Computed values

HSE06 + spin-orbit coupling gives hexagonal ordered W0.5Mo0.5Se2 (P-6m2) a S_a (undoped, 900 K) of 54 μV/K, a Seebeck coefficient along c at zero doping and T = 600 K of -810 μV/K and a Seebeck coefficient along c at zero doping and T = 900 K of -635 μV/K.